Computed values

[DFT (PBEsol)] Mn3AuZn2 (No. 65): maximum first-shell Au–neighbour separation r_max = 2.734 Å